Simulation summary

Task: estimate the r2SCAN meta-GGA result for Cd2NiLa in No. 63.
Answer: magnetic moment 0.00 μB/formula unit